r²SCAN run on Pd2La3Ge2 (Immm) finished: energy of formation = -0.9 eV/atom
r2SCAN+U+rVV10 run on Fe(CF3SO3)2·6H2O (P-1) finished: quadrupole coupling size (S) = 0.696 MHz, highest NQR line (S) = 0.363 MHz
r²SCAN run on LiPN2 (I-42d) finished: energy of formation = -1.0 eV/atom
r²SCAN run on FeZrB4 (Cmmm) finished: volume = 9 Å³/atom